Simulation summary

hybrid DFT (HSE06) gives monoclinic CdMg₂Te₄Zn (space group #8) a calculated band gap of 2.30 eV.
DFT (r2SCAN) predicts that orthorhombic Au₂Sr₃Zn (space group #62) has a calculated band gap of 0.00 eV.
DFT (r2SCAN) predicts that hexagonal Au₇Ga₂ (space group #189) has a calculated band gap of 0.00 eV.
optB88-vdW gives triclinic La₄Na₂OS₁₁Ta₂ (space group #1) (under 3 GPa pressure) a calculated band gap of 1.30 eV.
rev-vdW-DF2 predicts that rhombohedral GaIn₃P₂Sb₂ (space group #160) has a calculated band gap of 0.00 eV.
r²SCAN+SOC predicts that the (100) surface of V8Mo (space group I4/mmm) (8.9 Å film) has a calculated band gap of 0.00 eV.
r²SCAN+rVV10 gives MgCdZn2Te4 (space group I-42m) a calculated band gap of 1.82 eV.
GW (G0W0 from HSE06) gives tetragonal CdF₂Na₂O (space group #129) a calculated band gap of 2.87 eV.
DD-RSH-CAM with spin-orbit coupling gives trigonal MoSSe₃W (space group #156) a calculated band gap of 1.05 eV.
DFT (r2SCAN) gives tetragonal BiHf₇ (space group #139) a calculated band gap of 0.00 eV.
r²SCAN+rVV10 predicts that CuHg2AlSe4 (space group I-4) has a calculated band gap of 0.15 eV.
optPBE-vdW gives orthorhombic LaNi₂OP (space group #63) a calculated band gap of 0.00 eV.